First-principles data

1. SrIrZnSn (space group No. 160): r2SCAN unit-cell volume (hexagonal axes) 289.6 Å³, number of atoms in the cell 12
2. NbIrPb (space group No. 216): rSCAN unit-cell volume 247.9 Å³, number of atoms in the cell 12